Simulation summary

| crystal | space group | method | result |
|---|---|---|---|
| Ge1 Pb2 Si1 Te8 | C2/m, monoclinic | DFT (PBEsol) | unit cell volume 793.1 Å³; number of formula units Z 2; volume per atom 33.05 Å³ |
| tetragonal PbTiO₃ | - | hybrid DFT (HSE06) | conventional cell volume 67.96 Å³; number of atoms in the cell 5 |
| Al2 C2 Ca1 | P3̄m1, trigonal | HSEsol | cell volume 63.50 Å³; number of atoms in the cell 5 |
| Ti2WCu4Al | P21/m | PET-OMat-S (machine-learned potential) | conventional cell volume 225.9 Å³; number of formula units Z 2 |
| In4NPAs2 | P-42m | DFT (PBEsol) | conventional cell volume (8 atoms) 190.2 Å³; volume per atom 23.77 Å³ |
| CoAu3Sn4 | P-3m1 | hybrid DFT (HSE06) | cell volume V (Z = 1) 167.0 Å³; volume per atom 20.87 Å³ |
| Pb1 Se4 Sn3 | Pm3̄m, cubic | DFT (PBEsol) | cell volume (Z = 1) 214.1 Å³; volume per atom 26.76 Å³ |
| As5 Ca4 Sn3 | Cm, monoclinic | DFT (PBEsol) | unit-cell volume 567.6 Å³; number of formula units Z 2; volume per atom 23.65 Å³ |
| Fe1 Ge1 Re1 Rh1 | F4̄3m, cubic | WC | cell volume 217.0 Å³; number of formula units Z 4 |
| Hg2 Pt1 Zn3 | P4/mmm, tetragonal | DFT (PBEsol) | unit-cell volume 99.89 Å³; number of atoms in the cell 6 |
| Sc3ZnAl3Ge2 | P-62m | DFT (PBEsol) | unit cell volume (9 atoms) 155.3 Å³ |
| TlAgBi2SnSe5 | R3m | r2SCAN+rVV10 | volume of the unit cell (hexagonal axes, 30 atoms) 808.8 Å³; volume per atom 26.96 Å³ |
| CsCl-type CsF | Pm3̄m, cubic | PET-OMat-S+D3(BJ) (machine-learned potential) | unit cell volume 48.84 Å³; number of atoms in the cell 2; volume per atom 24.42 Å³ |
| ordered CdAs₁.₇₅P₀.₂₅ | P1, triclinic | hybrid DFT (HSE06) | cell volume V (12 atoms) 324.4 Å³ |
| Cu3 Ge1 S4 | I4̄2m, tetragonal | DFT (PBEsol) | unit cell volume (16 atoms) 281.2 Å³ |
| Ni4 Pd1 Pt3 | P4mm, tetragonal | DFT (r2SCAN) | volume of the conventional unit cell 104.3 Å³; number of formula units Z 1 |
| HfO2 | Pca21 | MACE-MPA-0+D3(BJ) (machine-learned potential) | cell volume 132.8 Å³; number of atoms in the cell 12 |
| I2 Si1 | R3̄m, rhombohedral | r2SCAN+D4 | cell volume V (hexagonal axes) 314.4 Å³; number of formula units Z 3; volume per atom 34.93 Å³ |
| S2 Se1 Th3 | I4/mmm, tetragonal | DFT (r2SCAN) | volume of the conventional unit cell (Z = 2) 292.7 Å³ |
| Si2 Ti3 | P4/mbm, tetragonal | DFT (r2SCAN) | conventional cell volume (10 atoms) 151.4 Å³; volume per atom 15.14 Å³ |
| As1 Ga2 In2 P3 | Cm, monoclinic | PET-OMat-S (machine-learned potential) | unit cell volume 390.0 Å³; number of formula units Z 2 |
| Ga1 Pd7 | Fm3̄m, cubic | DFT (r2SCAN) | unit cell volume 472.0 Å³; number of formula units Z 4 |
| ordered Na₀.₅Li₀.₅NbO₃ | R3, rhombohedral | DFT (PBEsol) | cell volume V (hexagonal axes) 340.7 Å³; number of atoms in the cell 30 |
| alpha-cristobalite SiO2 | P41212 | DFT (PBE) | volume of the conventional unit cell (Z = 4) 162.2 Å³ |
| Ga3 Rh2 Ru1 Sc3 | P6̄2m, hexagonal | SevenNet-l3i5 (machine-learned potential) | volume of the unit cell 149.4 Å³; number of atoms in the cell 9 |
| ordered CsI₀.₅Br₁.₅ | Cm, monoclinic | DFT (PBEsol) | unit cell volume (12 atoms) 565.4 Å³ |
| C1 In1 Pr3 | Pm3̄m, cubic | DFT (PBE) | volume of the conventional unit cell 128.5 Å³; number of formula units Z 1 |
| Al3 Cu2 Rh1 | Fmm2, orthorhombic | DFT (PBE) | volume of the conventional unit cell (24 atoms) 339.9 Å³ |
| Sb2 Se3 | Pnma, orthorhombic | PBE+D3(BJ) | volume of the unit cell 528.1 Å³; number of atoms in the cell 20; volume per atom 26.40 Å³ |
| K2 S1 Te2 Tl2 | C2/m, monoclinic | r2SCAN+rVV10 | volume of the conventional unit cell (Z = 2) 502.2 Å³ |
| Au1 Ga1 Zr1 | P6₃mc, hexagonal | PET-OMat-S (machine-learned potential) | conventional cell volume (6 atoms) 113.3 Å³ |
| Ag2HgSiSe4 | Pmn21 | DFT (PBEsol) | cell volume V 400.4 Å³; number of atoms in the cell 16; volume per atom 25.03 Å³ |